Computed values

| Crystal | Space group | Case | Functional | Remark | Result |
|---|---|---|---|---|---|
| AuScSnTe3 | P2_1/m | - | r2SCAN+rVV10 | - | nearest neighbours (Au–Te) 2.70 Å; nearest neighbours (Sc–Te) 2.90 Å; nearest neighbours (Sn–Te) 3.09 Å |
| amorphous In50Hf24Zn14Sn12 oxide | - | - | r2SCAN+rVV10 | a learned potential made the glass | harmonic heat capacity (100 K) 0.155 J/(g K); harmonic heat capacity (150 K) 0.224 J/(g K); harmonic heat capacity (200 K) 0.276 J/(g K); harmonic heat capacity (250 K) 0.314 J/(g K); harmonic heat capacity (300 K) 0.342 J/(g K); harmonic heat capacity (400 K) 0.376 J/(g K) |
| Ba3MgCdSb2Te2 | R3m | - | r2SCAN+rVV10 | - | net moment 0.00 μB per atom |
| YSc2Ni2 | P4/mbm | - | r2SCAN meta-GGA | - | colour CIELAB (L*) 79; colour CIELAB (a*) 3; colour CIELAB (b*) 0.00; colour CIELAB (C*) 3 |
| W5S7Se3 | Cm | two-dimensional structure, 2L | rVV10 | - | cleavage energy 0.48 J/m² |
| film of trigonal Ti2O (01-11) on cubic GaP (110) | - | - | r2SCAN+rVV10 | - | shortest distance across 2.49 Å; interface dipole -1.23 eV |
| MgNi12Al3 | P4/mmm | - | r2SCAN meta-GGA | - | volume 11.2 Å³ per atom |
| TiNi6Si | Fm-3m | - | r2SCAN meta-GGA | - | net moment 0.00 μB per atom |
| MgHgTe2 | P-4m2 | (001)-plane biaxial strain: +1%, cell clamped out of plane | HSE06 hybrid DFT | - | lowest optical phonon at the zone centre (negative if imaginary) 36.43 cm⁻¹ |
| Ca5Ge2Bi | I4/mcm | - | r2SCAN+rVV10 | - | volume 28.3 Å³ per atom |
| Cs2NaZnF6 | Fm-3m | external pressure of 4 GPa | optPBE-vdW | - | lowest optical phonon at the zone centre (negative if imaginary) 86.14 cm⁻¹ |
| Cu2HgGeTe2Se2(001) surface | C2 | top layer a half-occupied layer of Hg, then Te | r2SCAN+rVV10 | - | surface energy 0.50 J/m² |